crystal & functional & remark & result \\
\hline
interface between Sc0.9Ga0.1O1.5 and GaN & r²SCAN with hybrid band edges & a learned potential made the glass & hole barrier height 1.002 eV \\
largely disordered Al3Ru/Al2O3 interface, with 7 O/nm² at the interface & r²SCAN with HSE06 band edges & a learned potential made the glass; doubtful & hole injection barrier 4.804 eV \\
CoNi on amorphous ZrO2 & r²SCAN with HSE06 band edges & a learned potential made the glass; doubtful & hole injection barrier 3.477 eV \\
Cu3Ru/SiO2 interface & r²SCAN with HSE06 band edges & a learned potential made the glass; doubtful & hole injection barrier 5.12 eV \\